Calculated properties

Crystal	Space group	Theory	Remark	Result
Lu2CdS4	Fd-3m	r²SCAN+rVV10	-	cell volume (Z = 8) 1336 Å³; volume per atom 23.86 Å³
Ti3AlN	No. 221	DFT-HSE06	-	unit cell volume 68.49 Å³; number of atoms in the cell 5
Ga2Al2SiSb2Te	No. 5	r²SCAN+rVV10	-	cell volume (Z = 2) 437.9 Å³
Cu2CdPbS2Se2	No. 5	HISS+SOC	-	unit-cell volume (Z = 2) 373.8 Å³
Al2Ga3NP4	No. 5	GFN1-xTB (tight binding)	-	unit cell volume 397.2 Å³; number of atoms in the cell 20
GaSc2N3	No. 44	DFT-PBEsol	doubtful: it relaxed to a cell whose proportions differ from the given one's by over 8%	volume of the conventional unit cell 159.2 Å³; number of formula units Z 2
Zr2V3Pt	P63/mmc	MACE-MPA-0 (machine-learned potential)	-	volume of the conventional unit cell (12 atoms) 203.9 Å³
Au2Al2Se3S	No. 1	DFT-HSE06	-	unit-cell volume 169.5 Å³; number of atoms in the cell 8
CeP6N12H4	No. 42	DFT-r2SCAN	-	unit cell volume 992.7 Å³; number of formula units Z 4
Cu15TaNb4S20	P-42m	DFT-r2SCAN	-	cell volume (40 atoms) 823.6 Å³
MgEr2	I4/mmm	DFT-r2SCAN	doubtful	unit cell volume (Z = 2) 172.7 Å³; volume per atom 28.78 Å³
YScIr	No. 62	DFT-PBEsol	-	cell volume (Z = 4) 254.9 Å³; volume per atom 21.24 Å³